- Cs2AgHg2Br8 (C2/m): r2SCAN+rVV10 computed bandgap 0.0 eV
- Zr6CO2N3 (C2/m): r²SCAN computed bandgap 0.0 eV
- NiO2, sheet, bilayer, 0° twist, O over deeper-lying O: PBEsol+DMFT computed bandgap 1.3 eV
- Sc4In2O9 (P-3c1, No. 165): HSE computed bandgap 5.4 eV
- Co3Pt4Cu (P4/mmm, No. 123), (110) surface plane, 5.7 Å thick: HISS computed bandgap 0.0 eV
- Cs2SnBrCl5 (I4mm, No. 107): r²SCAN computed bandgap 2.8 eV
- KAg2TaSe4 (Ama2): HSE computed bandgap 2.4 eV
- SrPbTi2S6 (P2_1/m, No. 11): HSE computed bandgap 1.1 eV